First-principles data

Crystal	Space group	Functional	Result
CaPdCuP2	I-4m2, #119	WC	volume of the unit cell 158.5 Å³; number of formula units Z 2
SnSi3O8	P-4	MACE-MPA-0 (machine-learned potential)	volume of the unit cell 203.7 Å³; number of formula units Z 1; volume per atom 16.98 Å³